First-principles data

r2SCAN run on orthorhombic Ca2BN2Cl (space group Pnma, orthorhombic), calculated at 600 K finished: median mean free path of heat carriers = 6.6 nm, median vg (heat carriers) = 2.8 km s⁻¹, median heat-carrier lifetime = 2.6 ps